Calculated properties

TaO2 in Fmm2 was studied in r²SCAN+D3(BJ), where its electronic DOS in a window of about ±0.2 eV centered on the Fermi energy equals 0.534 states/eV per atom and its avg. Fermi velocity vF equals 2.459 10⁵ m/s.
CrCo2B4 in #71 was studied in DFT (r2SCAN), where its electronic DOS in a window of about ±0.2 eV centered on the Fermi energy equals 0.380 states/eV per atom, its G_VRH equals 192.4 GPa, its Hill Young's modulus EH equals 480.0 GPa, its Poisson's ratio (Hill) equals 0.248, its speed of sound (longitudinal, polycrystalline) equals 9.231 km s⁻¹ and its isotropic aggregate VS equals 5.346 km s⁻¹.
Within DFT (PBEsol), the (1 0 0) face of Cu5Ge in #12 (7.6 Å slab) (remark: doubtful) is found to have an electronic DOS in a window of about ±0.2 eV centered on the Fermi energy of 0.279 states/eV per atom.
MnGaAl3 in #74 (FM ordering) was studied in DFT (r2SCAN), where its electronic DOS in a window of about ±0.2 eV centered on the Fermi energy equals 0.374 states/eV per atom, its spin polarisation of the electronic states near the Fermi level equals -11.09 % and its maximum atom-resolved spin moment equals 2.139 μB.
Sc2RuIn in P4/mmm (at 4.5 GPa) was studied in WC, where its electronic DOS in a window of about ±0.2 eV centered on the Fermi energy equals 0.355 states/eV per atom and its avg. Fermi velocity vF equals 5.472 10⁵ m/s.
Within hybrid DFT (HSE06), Ta2V3 in #69 (at 8 GPa) is found to have an electronic DOS in a window of about ±0.2 eV centered on the Fermi energy of 0.928 states/eV per atom.
La4In2O in #139 was studied in mBEEF, where its electronic DOS in a window of about ±0.2 eV centered on the Fermi energy equals 0.599 states/eV per atom.
Within hybrid DFT (HSE06), YHfAg4 in #65 is found to have an electronic DOS in a window of about ±0.2 eV centered on the Fermi energy of 0.227 states/eV per atom.
CoNiAg6 in #65 was studied in DFT (PBEsol), where its electronic DOS in a window of about ±0.2 eV centered on the Fermi energy equals 0.681 states/eV per atom and its maximum atom-resolved spin moment equals 1.848 μB.
CoNi4Ag3 in #99 was studied in DFT (r2SCAN), where its electronic DOS in a window of about ±0.2 eV centered on the Fermi energy equals 0.782 states/eV per atom, its spin polarisation of the electronic states near the Fermi level equals -63.05 % and its maximum atom-resolved spin moment equals 2.042 μB.
W2AlSb3 in P-4m2 was studied in rSCAN, where its electronic DOS in a window of about ±0.2 eV centered on the Fermi energy equals 0.759 states/eV per atom.
NiVGe in #139 was studied in WC, where its electronic DOS in a window of about ±0.2 eV centered on the Fermi energy equals 0.995 states/eV per atom.